DFT results

Calculations on Sr3NiN2O (space group P4/mmm) (+1.5% biaxial strain in the (001) plane) with HSE06 yield a net magnetic moment μ of 0.00 μ_B/atom.
Calculations on NbCo6Ti5 (space group Cmmm) (at 2 GPa) with r2SCAN yield a net magnetic moment μ of 0.54 μ_B/atom.
Calculations on Li2AgIn2 (space group R-3m) with r2SCAN yield a net magnetic moment μ of 0.00 μ_B/atom.
With HSE06, we obtain for Zn₂HfO₄ (space group R3̄) a net magnetic moment μ of 0.00 μ_B/atom.
With r2SCAN, we obtain for UMn₆Ge₆ (space group Immm) (remark: the magnetic order is undecided) a net magnetic moment μ of 0.90 μ_B/atom.
Calculations on K₃TlU₂Te₆ (space group C2/m) with r2SCAN+rVV10 yield a net magnetic moment μ of 0.00 μ_B/atom.
Calculations on MgB (space group P6₃/mmc) with r2SCAN yield a net magnetic moment μ of 0.00 μ_B/atom.
Calculations on TiVNi2Si4 (space group P4/mmm) (P4/mmm order with 33% unlike pairs) with r2SCAN yield a net magnetic moment μ of 0.14 μ_B/atom.
Calculations on Ba₃NiO₄ (space group R3̄) with r2SCAN+U yield a net magnetic moment μ of 0.00 μ_B/atom.
Calculations on Zr₃Co₂Ga₄ (space group P6̄) with r2SCAN yield a net magnetic moment μ of 0.00 μ_B/atom.
With r2SCAN+U, we obtain for Fe₂Cr₃O₁₂ (space group R3̄) a net magnetic moment μ of 0.00 μ_B/atom.
Calculations on CrTi3Sn2(PO4)6 (space group R3) with r2SCAN+U yield a net magnetic moment μ of 0.11 μ_B/atom.